formula  functional  VBM of K3Sb relative to Ba4Ta2O9 [eV]  CBM of K3Sb relative to Ba4Ta2O9 [eV]
K3Sb(0001) on a Ba4Ta2O9(0001) substrate  r2SCAN+rVV10 with HSE06 band edges  2.24  -2.49